DFT results

DFT (r2SCAN) predicts that Ca3Pt7Si2 (R-3m) has a field gradient Vzz (Si) of -3.16 ×10²¹ V/m² and a field gradient's asymmetry (Si) of 0.00.